Compound, Symmetry, Functional, Sommerfeld coefficient [mJ/(mol K²)]
ZrTi2O, Cmmm, PBEsol+DMFT, 7.776